[r2SCAN] trigonal Hg6 S5 Se1 in P31m (remark: doubtful: two programs disagree under PBEsol): mean distance to the nearest neighbour = 2.575 Å, lattice constant a = 7.314 Å
[r2SCAN] Ni8FeCo in Cmmm, on the lattice of Rh8FeCo: mean distance to the nearest neighbour = 2.645 Å, mean distance from the Ni site to its 12 nearest neighbours = 2.666 Å
[PBEsol] CsCl-type AgLi in Pm-3m, on the lattice of AgZn: mean distance to the nearest neighbour = 2.698 Å, mean distance from the Li site to its 8 nearest neighbours = 2.698 Å
[r2SCAN] SnTe3 in P4/nmm, on the lattice of PbTe3: mean distance to the nearest neighbour = 3.131 Å, mean distance from the Sn site to its 6 nearest neighbours = 3.176 Å
[r2SCAN] tetragonal Pb3 Se1 Sn2 Te4 in I4mm, -1.2% uniaxial strain along [100] (remark: doubtful: the cell may not be fully relaxed): mean distance to the nearest neighbour = 3.053 Å, shortest distance from Sn to its first shell of neighbours = 2.841 Å, longest distance from Sn to its first shell of neighbours = 3.417 Å
[r2SCAN] tetragonal Fe1 Mo1 V6 in P4/mmm, +2.4% biaxial strain in the (001) plane, other dimensions held: mean distance to the nearest neighbour = 2.597 Å, shortest distance from V to its first shell of neighbours = 2.584 Å, longest distance from V to its first shell of neighbours = 3.073 Å
[r2SCAN] tetragonal Co2 Fe1 Ir2 Mn1 Pb2 in P-4m2, on the lattice of MnFeIr2Co2Ga2: mean distance to the nearest neighbour = 2.549 Å, mean distance from the Pb site to its 8 nearest neighbours = 2.556 Å
[PBEsol] ScPt, (110) film, about 14 Å thick, with Ni for the outermost Pt: mean distance to the nearest neighbour = 2.677 Å, height between the outermost atoms = 11.42 Å, distance from a replaced site to the nearest atom of the rest of the film = 2.533 Å
[HSE06] monoclinic Cu1 S1 Te1 Y1(100) slab in P21/c, 12.4 Å film: mean distance to the nearest neighbour = 2.457 Å, distance between the film's outermost nuclei = 11.76 Å, shortest distance between two atoms = 2.262 Å
[r2SCAN] tetragonal Ga1 In5 Se8 in I-4, on the lattice of In5GaS8: mean distance to the nearest neighbour = 2.633 Å, mean distance from the Se site to its first shell of neighbours = 2.706 Å
[r2SCAN] MgIn2S4 in I-42m, on the lattice of MgIn2Se4: mean distance to the nearest neighbour = 2.510 Å, mean distance from the S site to its 3 nearest neighbours = 2.517 Å
[PBEsol] orthorhombic K1 Na1 O6 Ta2 in Amm2, +4.5% biaxial strain in the (001) plane, other dimensions held (remark: doubtful): mean distance to the nearest neighbour = 2.116 Å, shortest distance from K to its first shell of neighbours = 2.761 Å
[r2SCAN] InAl2Sb3 in Imm2, (010) surface, 13.3 Å film: mean distance to the nearest neighbour = 2.690 Å, distance between the film's outermost nuclei = 11.88 Å, shortest distance between two atoms = 2.647 Å
[PBEsol] Mo5Pt in Cmmm, on the lattice of V5Pt: mean distance to the nearest neighbour = 2.520 Å, mean distance from the Mo site to its first shell of neighbours = 2.726 Å
[r2SCAN] orthorhombic Au1 Ba1 Ge2(001) slab in Cmcm, 6.7 Å film: mean distance to the nearest neighbour = 2.771 Å, distance between the film's outermost nuclei = 4.815 Å, shortest distance between two atoms = 2.482 Å
[PBEsol] tetragonal Mn2 Si2 Y1(100) slab in I4/mmm, 7.7 Å film: mean distance to the nearest neighbour = 2.444 Å, distance between the film's outermost nuclei = 5.880 Å, shortest distance between two atoms = 2.301 Å
[r2SCAN] monoclinic C3 Ca2 Hg1 N6 in C2/m, on the lattice of Cd2HgC3N6: mean distance to the nearest neighbour = 1.518 Å, mean distance from the Ca site to its 6 nearest neighbours = 2.393 Å
[r2SCAN] orthorhombic Cd1 Cu2 Ru2 Zn3 in Fmmm, +2% biaxial strain in the (001) plane, other dimensions held: mean distance to the nearest neighbour = 2.655 Å, shortest distance from Zn to its first shell of neighbours = 2.655 Å, longest distance from Zn to its first shell of neighbours = 2.873 Å
[r2SCAN] tetragonal Ga1 In4 Sn3 Zr8 in I4/mmm, on the lattice of Zr8In4Al3Ga: mean distance to the nearest neighbour = 3.035 Å, mean distance from the Sn site to its 12 nearest neighbours = 3.050 Å
[HSE06] cubic Bi2 Ge2 O7 in Fd-3m, on the lattice of Bi2Sn2O7: mean distance to the nearest neighbour = 2.096 Å, mean distance from the Ge site to its 6 nearest neighbours = 2.020 Å
[r2SCAN] rhombohedral Ga1 In1 O4 Zn1 in R3m, +1.5% shear strain between [0001] and [11-20]: mean distance to the nearest neighbour = 1.985 Å, shortest distance from Zn to its first shell of neighbours = 1.974 Å, longest distance from Zn to its first shell of neighbours = 1.998 Å
[r2SCAN+D3(BJ)] monoclinic Mo1 Re1 Se6 Ta1 in Cm, +1.5% shear strain between [001] and [010]: mean distance to the nearest neighbour = 2.522 Å, shortest distance from Ta to its first shell of neighbours = 2.554 Å, longest distance from Ta to its first shell of neighbours = 2.578 Å
[HSE06] hexagonal SrNiO3 in P63/mmc, +2.4% biaxial strain in the (11-20) plane, other dimensions held: mean distance to the nearest neighbour = 2.027 Å, shortest distance from Ni to its first shell of neighbours = 1.859 Å, longest distance from Ni to its first shell of neighbours = 1.860 Å
[r2SCAN] hexagonal Cu6 Ge2 S1 in P-62m (remark: doubtful): mean distance to the nearest neighbour = 2.477 Å
[r2SCAN] TiVCoAl in F-43m, (110) surface, 10.5 Å film: mean distance to the nearest neighbour = 2.516 Å, distance between the film's outermost nuclei = 8.761 Å, shortest distance between two atoms = 2.405 Å
[HSE06] orthorhombic Cs1 Ga1 Hg2 Te4(001) slab in I222, 14.1 Å film: mean distance to the nearest neighbour = 2.811 Å, distance between the film's outermost nuclei = 13.26 Å, shortest distance between two atoms = 2.639 Å
[r2SCAN] tetragonal C5 Cu1 Fe1 N6 O1 in I4mm, +1.6% biaxial strain in the (110) plane, other dimensions held: mean distance to the nearest neighbour = 1.251 Å, shortest distance from Fe to its first shell of neighbours = 1.651 Å, longest distance from Fe to its first shell of neighbours = 1.651 Å
[PBEsol] tetragonal Au2 Cr1 Ni1 in I-4m2, -3.6% uniaxial strain along [110], other dimensions held: mean distance to the nearest neighbour = 2.607 Å, shortest distance from Au to its first shell of neighbours = 2.607 Å, longest distance from Au to its first shell of neighbours = 2.725 Å
[r2SCAN] hexagonal Ge1 In1 P1 in P63mc, on the lattice of NaGeP: mean distance to the nearest neighbour = 2.606 Å, mean distance from the In site to its 6 nearest neighbours = 3.039 Å